First-principles data

1. Ga2Ba5Sb (Fmmm), neutral V_{Ba} (site 1 of 3), periodic cell with 32 atoms: HISS density of electronic states g(E) within roughly 0.4 eV on either side of the Fermi level 0.765 states/eV per atom
2. In4Co3 (R-3m): DFT-r2SCAN formation energy 0.14 eV/atom